Simulation summary

Task: estimate the DFT-LDA result for monoclinic K2GeBr4 [No. 12].
Answer: volume 29.1 Å³ per atom

Task: estimate the DFT (r2SCAN) result for monoclinic LaGa3O3 [No. 11].
Answer: volume 18.7 Å³ per atom

Q: What does DFT (r2SCAN) give for hexagonal Ru12Zn2P7 [No. 174]?
A: The volume is 13.7 Å³ per atom.

Q: What does hybrid DFT (HSE06) give for tetragonal PrCuAl3 [No. 107]?
A: The volume is 19.1 Å³ per atom.